DFT results

compound, space group, functional, result
Y4SiI5, C2/m, r²SCAN+rVV10, "electrons per atom (filled shells, Y 4d) 2.2; band centre from the Fermi level (filled shells, Y 4d) -2.97 eV; electrons per atom (filled shells, Si 3p) 3.2; band centre from the Fermi level (filled shells, Si 3p) -2.29 eV; electrons per atom (filled shells, I 5p) 5.3; band centre from the Fermi level (filled shells, I 5p) -4.88 eV"
PaCsTeO6, Imma, r2SCAN meta-GGA, mean electron mass 2.00 m_e